B20 PtAl in P213 by PBEsol (remark: doubtful) -> N(E) within ~0.2 eV of E<sub>F</sub> 0.166 states/eV per atom
Nb3Os in Pm-3n, on the lattice of Mo3Os by PBE -> N(E) within ~0.2 eV of E<sub>F</sub> 0.619 states/eV per atom
nickeline (NiAs) in P63/mmc, +1% biaxial strain in the (11-20) plane by PBEsol -> N(E) within ~0.2 eV of E<sub>F</sub> 0.547 states/eV per atom, ⟨v<sub>F</sub>⟩ 5.810 10⁵ m/s, direction-averaged ω<sub>p</sub> 6.517 eV, orientationally averaged ρλ figure of merit 8.177 10⁻¹⁶ Ω m², strain-induced change in total energy 1.682 meV/atom, direction-averaged in-plane stress σ<sub>ip</sub> (positive for tension) 1.850 GPa
alpha-elemental tin, (001) biaxial strain, ε = -0.5% by PBEsol+D3(BJ) -> N(E) within ~0.2 eV of E<sub>F</sub> 0.064 states/eV per atom
vanadium metal in Im-3m, external pressure of 16 GPa by PBE -> N(E) within ~0.2 eV of E<sub>F</sub> 1.570 states/eV per atom, ⟨v<sub>F</sub>⟩ 4.451 10⁵ m/s, direction-averaged ω<sub>p</sub> 9.073 eV, orientationally averaged ρλ figure of merit 3.157 10⁻¹⁶ Ω m²; vs experiment: V (Im-3m) at ambient pressure: plasma energy 5.29 eV (from infrared Drude fit, optical)
Pt<sub>2</sub>GeSi in Pmm2, in the Ni<sub>2</sub>GeSi lattice by PBEsol -> N(E) within ~0.2 eV of E<sub>F</sub> 0.107 states/eV per atom, direction-averaged ω<sub>p</sub> 4.775 eV, orientationally averaged ρλ figure of merit 22.91 10⁻¹⁶ Ω m²
TaMo<sub>2</sub> in I4/mmm by PBEsol -> N(E) within ~0.2 eV of E<sub>F</sub> 0.429 states/eV per atom, ⟨v<sub>F</sub>⟩ 7.964 10⁵ m/s, Hill shear modulus 116.5 GPa, Hill Young's modulus E<sub>H</sub> 304.1 GPa, second-order elastic constant C<sub>11</sub> 456.7 GPa, second-order elastic constant C<sub>12</sub> 161.8 GPa
AgMo in P4/nmm, in the WMo lattice by MS2 -> N(E) within ~0.2 eV of E<sub>F</sub> 0.694 states/eV per atom, ⟨v<sub>F</sub>⟩ 4.278 10⁵ m/s